DFT results

1. tetragonal AuCu2Zn [P4/mmm]: DFT-PBEsol cell volume (Z = 1) 53.24 Å³
2. Nb2CGa MAX phase: DFT-PBEsol cell volume (Z = 2) 113.2 Å³
3. FeIr3Ga2 [P-3m1]: DFT-PBE cell volume 84.30 Å³, number of atoms in the cell 6
4. Pb3O4 [P42/mbc]: DFT-r2SCAN cell volume (28 atoms) 525.3 Å³, volume per atom 18.76 Å³
5. orthorhombic Zr3Ta2Al [Cmmm]: PET-MAD-S 1.6 (machine-learned potential) cell volume (Z = 2) 240.6 Å³
6. triclinic MgCd8Zn7Te12Se4 [P1]: HSEsol cell volume (32 atoms) 945.0 Å³
7. tetragonal AgIn2AsSe2 [I-4m2]: DFT-r2SCAN cell volume 338.9 Å³, number of formula units Z 2, volume per atom 28.24 Å³
8. orthorhombic Pt3Si5P [Imm2]: DFT-r2SCAN cell volume (18 atoms) 290.5 Å³
9. tetragonal LaCu2PS2 [I4/mmm]: MACE-MPA-0 (machine-learned potential) cell volume 274.5 Å³, number of atoms in the cell 12
10. rhombohedral Li2Si [R-3m]: DFT-PBEsol cell volume (hexagonal axes) 294.6 Å³, number of atoms in the cell 18, volume per atom 16.36 Å³
11. orthorhombic TiRuPtSn [Imm2]: MACE-MPA-0 (machine-learned potential) cell volume (Z = 2) 128.3 Å³
12. InCl3 [C2/m]: DFT-r2SCAN cell volume (Z = 4) 449.6 Å³
13. Li6B2H [P-6m2]: DFT-r2SCAN cell volume (9 atoms) 127.3 Å³
14. hexagonal BeLa2P2Te [P-6m2]: DFT-PBE cell volume (6 atoms) 193.0 Å³
15. InGaAl4N3P3 [Cm]: DFT-HSE06 cell volume (24 atoms) 377.8 Å³
16. triclinic MoSi14PN32 [P1]: DFT-r2SCAN cell volume 359.0 Å³, number of formula units Z 1, volume per atom 7.480 Å³
17. InSb [Pnnm]: r2SCAN+rVV10 cell volume (8 atoms) 280.3 Å³
18. K2HgBr3Cl [Cm]: MACE-MPA-0 (machine-learned potential) cell volume (14 atoms) 492.5 Å³
19. tetragonal LuNi2Si2 [I4/mmm]: DFT-PBE cell volume 146.1 Å³, number of formula units Z 2
20. orthorhombic Ag3In [Fmmm]: PET-OMat-S (machine-learned potential) cell volume 304.8 Å³, number of formula units Z 4
21. ZrSnO4 [Cmmm]: rSCAN cell volume 150.0 Å³, number of formula units Z 2
22. monoclinic Hf2ZrSnSe8 [C2/m]: rVV10 cell volume 633.2 Å³, number of formula units Z 2, volume per atom 26.38 Å³
23. TlPt2S3 [P-3m1]: DFT-HSE06 cell volume 275.4 Å³, number of formula units Z 2
24. Hf4Sn3 [P6/mmm]: DFT-PBEsol cell volume (Z = 1) 150.0 Å³
25. tetragonal Rb2MgGeTe4 [I-42m]: r2SCAN+rVV10 cell volume (Z = 2) 554.1 Å³
26. Ta3SnS6 [P63/mcm]: SevenNet-0 (machine-learned potential) cell volume 433.3 Å³, number of formula units Z 2
27. NiAs-type AuSn: r2SCAN+D3(BJ) cell volume 89.80 Å³, number of formula units Z 2, volume per atom 22.45 Å³
28. orthorhombic Rb2MoF6 [Cmc21]: r2SCAN+U cell volume (36 atoms) 621.7 Å³
29. ZrTiPd2 [P4/mmm]: SevenNet-0 (machine-learned potential) cell volume 70.53 Å³, number of atoms in the cell 4, volume per atom 17.63 Å³
30. trigonal ZrHfNbN3 [P3m1]: r2SCAN+SOC cell volume 68.71 Å³, number of atoms in the cell 6
31. hexagonal Ti4Ag2Au3C3 [P63/mmc]: DFT-PBEsol cell volume (24 atoms) 326.2 Å³
32. rhombohedral Cd2Al3InO8 [R-3m]: DFT-r2SCAN cell volume (hexagonal axes) 471.6 Å³, number of formula units Z 3